## Ba4Zn [I4/mmm]
r2SCAN results
calculated energy gap: 0.0 eV

## amorphous Si0.708N0.292:H (11 at.% H, ρ = 2.630 g/cm³)
r²SCAN+rVV10 results
remark: a learned potential made the glass
elastic modulus (E): 149.929 GPa
CN_avg: 3.727
bond length (mean): 2.048 Å
energy of formation: -0.299 eV per atom
hydrostatic pressure: 3.886 GPa

## C12H16BN6NaS3 [No. 2]
r²SCAN+rVV10 results
energy above the convex hull: 186 meV per atom
crystal binding energy relative to isolated atoms: 4.65 eV per atom
density: 1.51 g/cm3

## Au8Zn2Si [Immm]
r2SCAN results
principal EFG component Vzz at the Zn site: -4.19 ×10²¹ V/m²
EFG asymmetry (Zn): 0.19
unsigned quadrupole coupling constant (QCC) of Zn: 12.3 MHz
highest Zn NQR frequency: 3.68 MHz
principal EFG component Vzz at the Si site: 3.61 ×10²¹ V/m²

## Co2RuInN (cobalt ruthenium indium nitride) [No. 123], 99Ru Mössbauer spectrum
r2SCAN results
EFG asymmetry (Ru): 0.00

## cerussite (lead carbonate), F incorporated on the O sublattice, crystallographic site 8d, x/a = 0.09, y/b = 0.04, z/c = 0.82
DD-RSH-CAM results
trap level Et − Ev (-1/+1): 4.22 eV
trap depth Ec − Et (-1/+1): 1.69 eV

## TiSb2H [No. 160]
optB86b-vdW results
calculated energy gap: 0.0 eV

## rutile tin dioxide [No. 136], defect pair of F incorporated on the O sublattice and F incorporated on the O sublattice
PBE0 results
complex binding energy (F_O^+1 + F_O^+1 → (F_O–F_O)^+2, > 0 is attractive): -0.24 eV

## CsRuTeO6 [No. 74]
r2SCAN results
energy above the convex hull: 0.0 meV per atom
crystal binding energy relative to isolated atoms: 4.24 eV per atom
density: 5.77 g/cm3
ΔEf with SOC: -1.311 eV per atom

## intermetallic BaCaAgAu [No. 38]
r2SCAN results
cell volume per atom: 31 A^3/atom

## LaRhGe2Si [No. 107]
r2SCAN results
remark: metallic, and in good metals electrons carry most of the heat
Pugh's ratio B/G: 1.95
longitudinal acoustic velocity: 5.08 km/s
transverse elastic wave velocity vt: 2.80 km/s
average sound speed v_avg: 3.12 km/s
Debye temperature (ΘD): 347 K
minimum lattice thermal conductivity: 0.83 W/m·K

## Ca2Bi2O5 [P-1], interstitial Ag
r²SCAN, against HSE06's band edges results
donor depth below Ec: 1.30 eV
acceptor ionization energy ΔEA from the valence band edge: 2.46 eV
ionization energy of the deepest defect level, measured from the nearer band edge: 1.30 eV